{"compound": "(112̄)-oriented Hf₃ZrO₈ surface", "space_group": "P1̄", "method": "band alignment (HSE06, as a correction to r2SCAN)", "ΔE_c relative to InP (HSE06) [eV]": 1.84, "E_v(InP) − E_v at the HSE06 level [eV]": 2.31, "lower of the electron and hole barriers from InP (HSE06, most stable facet) [eV]": 1.84}